With r²SCAN shifted to the HSE06 gap, we obtain for orthorhombic GeO2 (No. 20) an energy at which direct absorption first reaches 1 per micrometre of 6.07 eV, a theoretical optical absorption onset relative to Eg of 0.57 eV, an energy at which direct absorption first reaches 10 per micrometre of 6.41 eV, an α_direct at λ = 589 nm of 0.00 per μm and a η_max of an ideal 0.5 μm thick solar cell (direct transitions only) of 0.0 %.